intermetallic Ta7Mo [R-3m] / r²SCAN / λ at the reflectance dip 560 nm / reflectivity at the bottom of the spectral dip 45 %